DFT results

tetragonal CoPZr4 (space group #124) by r2SCAN meta-GGA => DOS at the Fermi level 0.88 per eV per atom